Ca₄Ni₃In₁₆ (P4/mmm); r2SCAN meta-GGA; cell volume 534.5 Å³; number of atoms in the cell 23; volume per atom 23.24 Å³
Li4SbTaO6 (C2); GGA-PBE; unit-cell volume (24 atoms) 263.3 Å³
CdZnS₂ (R3m); GGA-PBEsol; unit cell volume (hexagonal axes) 261.8 Å³; number of formula units Z 3; volume per atom 21.82 Å³
La₄Ga₃Al (Pmm2); PET-OMAD-S (machine-learned potential); unit-cell volume 216.7 Å³; number of formula units Z 1; volume per atom 27.09 Å³